{"compound": "SnGeSi3", "space_group": "Imm2", "method": "DFT (r2SCAN)", "cell volume [Å³]": 464.4, "number of atoms in the cell": 20, "volume per atom [Å³]": 23.22}
{"compound": "Zr3N2", "space_group": "#167", "method": "DFT (r2SCAN)", "cell volume (hexagonal axes) [Å³]": 433.8, "number of formula units Z": 6}
{"compound": "TiW", "space_group": "#65", "method": "DFT (LDA)", "cell volume (4 atoms) [Å³]": 61.11, "volume per atom [Å³]": 15.28}
{"compound": "La3Mg7Al4", "space_group": "C2/m", "method": "DFT (r2SCAN)", "cell volume (Z = 2) [Å³]": 696.9}
{"compound": "Cs3LiCu2Te2S", "space_group": "#63", "method": "r2SCANh", "cell volume [Å³]": 1462, "number of atoms in the cell": 36}
{"compound": "NiAs-type NiBi", "space_group": "P63/mmc", "method": "DFT (r2SCAN)", "cell volume (Z = 2) [Å³]": 76.92}
{"compound": "ordered BeZn0.5Cd0.5Se2", "space_group": "#82", "method": "PET-OMAD-S (machine-learned potential)", "cell volume [Å³]": 328.9, "number of atoms in the cell": 16}
{"compound": "InGa2P2As", "space_group": "#44", "method": "GFN1-xTB (tight binding)", "cell volume (Z = 2) [Å³]": 284.9}
{"compound": "TaAs", "space_group": "P-6m2", "method": "rev-vdW-DF2", "cell volume [Å³]": 34.86, "number of atoms in the cell": 2, "volume per atom [Å³]": 17.43}
{"compound": "KRbLaBiSe4", "space_group": "#10", "method": "PET-MAD-S 1.6 (machine-learned potential)", "cell volume (8 atoms) [Å³]": 260.0}
{"compound": "LiNb2AgO6", "space_group": "#155", "method": "PET-OMat-S (machine-learned potential)", "cell volume (hexagonal axes) [Å³]": 357.4, "number of formula units Z": 3}
{"compound": "TiFe2Ga", "space_group": "#225", "method": "PET-OMat-S (machine-learned potential)", "cell volume [Å³]": 198.1, "number of formula units Z": 4}